MoC (space group I41md) / r2SCAN meta-GGA / unit-cell volume 82.72 Å³ / number of formula units Z 4
AlGaInAs$_{3}$ (space group Imm2) / DFT (PBEsol) / unit-cell volume (12 atoms) 294.1 Å³ / volume per atom 24.51 Å³
ferrite (iron) / DFT (PBEsol) / unit-cell volume (2 atoms) 21.64 Å³ / volume per atom 10.82 Å³
TiCuAl5 (space group P4/mmm) / SCAN / unit-cell volume (Z = 1) 108.3 Å³ / volume per atom 15.48 Å³